Co2NaK2F7 [C2] by r2SCAN+U => E_above_hull 52 meV per atom, D_calc 3.40 g/cc
NaKSO4 [P-3m1] by DFT (r2SCAN) => E_above_hull 34 meV per atom, E_coh 4.30 eV atom⁻¹, D_calc 2.72 g/cc
Bi2KCs2Br9 [P-3m1] by r2SCAN+rVV10 => E_above_hull 28 meV per atom, E_coh 2.87 eV atom⁻¹, D_calc 4.58 g/cc, formation energy with SOC -1.324 eV atom⁻¹
SnCuRuNb [F-43m] by DFT (r2SCAN) => E_above_hull 105 meV per atom, E_coh 5.12 eV atom⁻¹, D_calc 9.88 g/cc, formation energy with SOC -0.145 eV atom⁻¹
C9H7BrCl3N3 [P21] by r2SCAN+rVV10 => E_above_hull 326 meV per atom, E_coh 4.61 eV atom⁻¹, D_calc 1.98 g/cc
monoclinic brownmillerite Co2Ca2O5 [P2/c] by r2SCAN+U => E_above_hull 61 meV per atom, D_calc 4.23 g/cc
Rb2Te2 [P-62m] by r2SCAN+rVV10 => E_above_hull 31 meV per atom, E_coh 2.67 eV atom⁻¹, D_calc 3.79 g/cc, formation energy with SOC -0.997 eV atom⁻¹
ScAuAs2O7 [C2] by DFT (r2SCAN) => E_above_hull 104 meV per atom, E_coh 4.65 eV atom⁻¹, D_calc 5.72 g/cc, formation energy with SOC -1.639 eV atom⁻¹
ZrTlLiBr6 [P-31c] by r2SCAN+rVV10 => E_above_hull 41 meV per atom, E_coh 3.57 eV atom⁻¹, D_calc 4.50 g/cc, formation energy with SOC -1.456 eV atom⁻¹
Hg2TlCl4 [P1] by r2SCAN+rVV10 => E_above_hull 64 meV per atom, E_coh 2.18 eV atom⁻¹, D_calc 6.11 g/cc, formation energy with SOC -0.846 eV atom⁻¹
C16H13NO2S [Cc] by r2SCAN+rVV10 => E_above_hull 233 meV per atom, E_coh 5.14 eV atom⁻¹, D_calc 1.49 g/cc
GaPbIBr4 [C2/m] by r2SCAN+rVV10 => E_above_hull 70 meV per atom, E_coh 2.78 eV atom⁻¹, D_calc 4.39 g/cc, formation energy with SOC -0.813 eV atom⁻¹
PuAc2O6 [Pnnm] by DFT (r2SCAN) => E_above_hull 57 meV per atom, E_coh 6.30 eV atom⁻¹, D_calc 7.31 g/cc, formation energy with SOC -3.316 eV atom⁻¹
FeSrCl4 [I4122] by r2SCAN+U+rVV10 => E_above_hull 78 meV per atom, D_calc 2.72 g/cc
Hf2MgK2Te6 [C2/m] by r2SCAN+rVV10 => E_above_hull 3 meV per atom, E_coh 4.01 eV atom⁻¹, D_calc 5.45 g/cc, formation energy with SOC -1.089 eV atom⁻¹
Na2HBO2 [Cmcm] by DFT (r2SCAN) => E_above_hull 72 meV per atom, E_coh 4.41 eV atom⁻¹, D_calc 2.19 g/cc
Pd2MnO6 [P-31m] by r2SCAN+rVV10 => E_above_hull 70 meV per atom, E_coh 4.23 eV atom⁻¹, D_calc 6.13 g/cc
LaBa2SbO6 [Fm-3m] by DFT (r2SCAN) => E_above_hull 9 meV per atom, E_coh 5.61 eV atom⁻¹, D_calc 6.44 g/cc, formation energy with SOC -2.850 eV atom⁻¹
YTmRb2Te4 [P2/m] by r2SCAN+rVV10 (remark: 4f levels left out) => E_above_hull 0.0 meV per atom, D_calc 5.37 g/cc
Ca2Rh3O8 [C2/m] by DFT (r2SCAN) => E_above_hull 17 meV per atom, E_coh 5.00 eV atom⁻¹, D_calc 5.22 g/cc
RuU3Rb2O12 [R-3m] by DFT (r2SCAN) => E_above_hull 58 meV per atom, E_coh 5.97 eV atom⁻¹, D_calc 6.10 g/cc, formation energy with SOC -2.778 eV atom⁻¹
Rb2NaAmCl6 [C2/m] by r2SCAN+rVV10 => E_above_hull 38 meV per atom, E_coh 3.65 eV atom⁻¹, D_calc 3.61 g/cc, formation energy with SOC -2.340 eV atom⁻¹
NiLuRbS3 [P21/m] by r2SCAN+rVV10 => E_above_hull 71 meV per atom, E_coh 4.78 eV atom⁻¹, D_calc 4.65 g/cc
Bi3Te4O10Cl5 [C2/m] by r2SCAN+rVV10 => E_above_hull 10 meV per atom, E_coh 3.64 eV atom⁻¹, D_calc 6.03 g/cc, formation energy with SOC -1.168 eV atom⁻¹
CsCuUSe3 [Cmcm] by r2SCAN+rVV10 => E_above_hull 0.0 meV per atom, E_coh 4.52 eV atom⁻¹, D_calc 6.42 g/cc, formation energy with SOC -1.345 eV atom⁻¹
In3Tl5Se8 [P-42m] by r2SCAN+rVV10 => E_above_hull 1 meV per atom, E_coh 3.17 eV atom⁻¹, D_calc 7.42 g/cc, formation energy with SOC -0.552 eV atom⁻¹
Na3BiHg2O6 [C2/m] by DFT (r2SCAN) => E_above_hull 33 meV per atom, E_coh 3.08 eV atom⁻¹, D_calc 7.88 g/cc, formation energy with SOC -1.077 eV atom⁻¹
AlZnLa3S7 [P63] by DFT (r2SCAN) => E_above_hull 7 meV per atom, E_coh 5.15 eV atom⁻¹, D_calc 4.35 g/cc
NpKH2Br8 [P-1] by r2SCAN+rVV10 => E_above_hull 41 meV per atom, E_coh 2.94 eV atom⁻¹, D_calc 4.03 g/cc, formation energy with SOC -1.082 eV atom⁻¹
CoNi2Tl3F9 [P-3m1] by r2SCAN+U => E_above_hull 0.0 meV per atom, D_calc 7.69 g/cc, formation energy with SOC -2.148 eV atom⁻¹
AgScSe2 [R3m] by DFT (r2SCAN) => E_above_hull 8 meV per atom, E_coh 4.26 eV atom⁻¹, D_calc 5.42 g/cc [experiment: AgScSe2 (orthorhombic, AgErSe2 type, P212121): density 5.33 g/cm³ (X-ray density)]
Na3ErCl6 [P21/c] by r2SCAN+rVV10 (remark: 4f levels left out) => E_above_hull 0.0 meV per atom, D_calc 3.11 g/cc